Simulation summary

CoFe2Mn6 [P2_1/m]; r2SCAN; theoretical electronic band gap 0.00 eV
HoPdTl [P-62m]; r2SCAN (remark: 4f levels left out); theoretical electronic band gap 0.00 eV